First-principles data

crystal; symmetry; functional; result
MgHgSi2P4; I-4, #82; r2SCAN; "unit cell volume 335.0 Å³; number of formula units Z 2"
GaGe; Cmcm; r2SCAN; "cell volume 168.0 Å³; number of atoms in the cell 8; volume per atom 21.00 Å³"
InGa3P4; P3m1, #156; LDA; "cell volume V 335.3 Å³; number of formula units Z 2"
TaPtAl; F-43m, #216; r2SCAN; "unit-cell volume 219.2 Å³; number of formula units Z 4; volume per atom 18.27 Å³"
BiP2O6F; P21, #4; r2SCAN+rVV10; "conventional cell volume 286.0 Å³; number of formula units Z 2"
TiWZn4; F-43m, #216; r2SCAN; "volume of the unit cell 335.0 Å³; number of atoms in the cell 24"
GaBi; Cmcm, #63; r2SCAN+rVV10; "unit cell volume 206.0 Å³; number of atoms in the cell 8; volume per atom 25.75 Å³"
Zr6BSnSi; P-6, #174; PBEsol; "unit cell volume 173.0 Å³; number of atoms in the cell 9; volume per atom 19.22 Å³"